Simulation summary

r2SCAN predicts that tetragonal Ho2Ni2Sn (#127) has a Ho 5d contribution to N(EF) in states per eV per Ho atom of 0.57, a Ni 3d contribution to N(EF) in states per eV per Ni atom of 0.37, a Sn 5s contribution to N(EF) in states per eV per Sn atom of 0.027 and a Sn 5p contribution to N(EF) in states per eV per Sn atom of 0.37. r2SCAN gives orthorhombic CaMg3O4 (#47) a position of the strongest infrared absorption band of 230 cm⁻¹, an intensity of the strongest IR band of 1238 km/mol, an infrared intensity sum of 5141 km/mol and a highest infrared-active longitudinal optical mode frequency of 701 cm⁻¹. r2SCAN gives a neutral Mo vacancy in LaMo6Se8 (R-3) (Mo-rich) an unrelaxed E_form of 2.48 eV. r2SCAN+U predicts that the (1 0 1) surface plane of orthorhombic NaAg3Bi2Ni4V6O24 (#24) has a γ_surf of 0.89 J/m2.